First-principles data

## monoclinic InLi3O8P2 (C2/m)
r2SCAN results
electrons per atom (filled shells, O 2p): 5.1
band centre from the valence band top (filled shells, O 2p): -2.84 eV

## cubic CaO24Sr7Ti8 (Pm-3m)
r2SCAN results
electrons per atom (filled shells, Ti 3d): 2.0
band centre from the valence band top (filled shells, Ti 3d): -3.44 eV
electrons per atom (filled shells, O 2p): 5.1
band centre from the valence band top (filled shells, O 2p): -2.33 eV

## rhombohedral F6PdTi (R-3)
r2SCAN results
electrons per atom (filled shells, Pd 4d): 8.2
band centre from the valence band top (filled shells, Pd 4d): -1.32 eV
electrons per atom (filled shells, Ti 3d): 1.7
band centre from the valence band top (filled shells, Ti 3d): -4.60 eV
electrons per atom (filled shells, F 2p): 5.5
band centre from the valence band top (filled shells, F 2p): -3.54 eV

## monoclinic Au3GeP7 (P2_1/m)
r2SCAN results
electrons per atom (filled shells, Au 5d): 9.6
band centre from the Fermi level (filled shells, Au 5d): -5.15 eV
electrons per atom (filled shells, Ge 4s): 1.5
band centre from the Fermi level (filled shells, Ge 4s): -9.20 eV
electrons per atom (filled shells, Ge 4p): 2.6
band centre from the Fermi level (filled shells, Ge 4p): -4.78 eV

## trigonal S2Se4Ta3 (P3m1)
r2SCAN+rVV10 results
electrons per atom (filled shells, Ta 5d): 3.8
electrons per atom (filled shells, Se 4p): 4.3
band centre from the Fermi level (filled shells, Se 4p): -3.12 eV
electrons per atom (filled shells, S 3p): 4.4
band centre from the Fermi level (filled shells, S 3p): -3.43 eV

## hexagonal As2Cs3CuNa2 (P6_3/mmc)
r2SCAN+rVV10 results
electrons per atom (filled shells, As 4p): 4.7
band centre from the valence band top (filled shells, As 4p): -1.08 eV

## Cs2Na12S7 (P-3)
r2SCAN results
electrons per atom (filled shells, Cs 5p): 5.9
band centre from the valence band top (filled shells, Cs 5p): -8.55 eV
electrons per atom (filled shells, S 3p): 5.4
band centre from the valence band top (filled shells, S 3p): -1.28 eV

## Cu2ZnAlS4 (I-42m)
r2SCAN results
electrons per atom (filled shells, Cu 3d): 9.6
band centre from the Fermi level (filled shells, Cu 3d): -2.02 eV
electrons per atom (filled shells, Zn 3d): 10
band centre from the Fermi level (filled shells, Zn 3d): -6.81 eV
electrons per atom (filled shells, Al 3p): 1.6
electrons per atom (filled shells, S 3p): 4.9

## cubic CMgRh3 (Pm-3m)
r2SCAN results
electrons per atom (filled shells, Rh 4d): 8.2
band centre from the Fermi level (filled shells, Rh 4d): -2.69 eV
electrons per atom (filled shells, C 2p): 3.2
band centre from the Fermi level (filled shells, C 2p): -5.91 eV

## tetragonal Ga2MgRuSr (P4/mmm)
r2SCAN results
electrons per atom (filled shells, Ru 4d): 7.8
band centre from the Fermi level (filled shells, Ru 4d): -2.66 eV
electrons per atom (filled shells, Ga 4s): 1.4
band centre from the Fermi level (filled shells, Ga 4s): -6.48 eV
electrons per atom (filled shells, Ga 4p): 2.4
band centre from the Fermi level (filled shells, Ga 4p): -2.59 eV

## rhombohedral Mo7W (R-3m)
r2SCAN results
electrons per atom (filled shells, W 5d): 4.8
band centre from the Fermi level (filled shells, W 5d): -3.07 eV
electrons per atom (filled shells, Mo 4d): 5.1
band centre from the Fermi level (filled shells, Mo 4d): -2.99 eV

## Sr2Cu2In (Immm)
r2SCAN results
electrons per atom (filled shells, Cu 3d): 9.8
band centre from the Fermi level (filled shells, Cu 3d): -2.83 eV
electrons per atom (filled shells, In 5s): 1.6
band centre from the Fermi level (filled shells, In 5s): -5.34 eV
electrons per atom (filled shells, In 5p): 3.3
band centre from the Fermi level (filled shells, In 5p): -1.56 eV

## monoclinic CdCl4CsK (P2_1/m)
r2SCAN+rVV10 results
electrons per atom (filled shells, Cs 5p): 6.0
band centre from the valence band top (filled shells, Cs 5p): -6.06 eV
electrons per atom (filled shells, K 3p): 6.0
band centre from the valence band top (filled shells, K 3p): -11.35 eV
electrons per atom (filled shells, Cd 4d): 10
band centre from the valence band top (filled shells, Cd 4d): -6.56 eV

## HfPd9Zn2 (P4/mmm)
r2SCAN results
electrons per atom (filled shells, Hf 5d): 2.7
band centre from the Fermi level (filled shells, Hf 5d): -3.11 eV
electrons per atom (filled shells, Pd 4d): 9.4
band centre from the Fermi level (filled shells, Pd 4d): -2.70 eV
electrons per atom (filled shells, Zn 3d): 10
band centre from the Fermi level (filled shells, Zn 3d): -6.86 eV

## orthorhombic Cl2FeH2 (Cccm)
r2SCAN+U+rVV10 results
electrons per atom (filled shells, Fe 3d): 6.2
band centre from the valence band top (filled shells, Fe 3d): -3.73 eV
electrons per atom (filled shells, H 1s): 1.0
band centre from the valence band top (filled shells, H 1s): -4.42 eV
electrons per atom (filled shells, Cl 3p): 5.6
band centre from the valence band top (filled shells, Cl 3p): -2.86 eV

## HgGa2Te3S (P1)
r2SCAN+rVV10 results
electrons per atom (filled shells, Hg 5d): 10
band centre from the valence band top (filled shells, Hg 5d): -6.74 eV
electrons per atom (filled shells, Ga 4s): 1.1
band centre from the valence band top (filled shells, Ga 4s): -7.06 eV
electrons per atom (filled shells, Ga 4p): 1.9
electrons per atom (filled shells, Te 5s): 1.7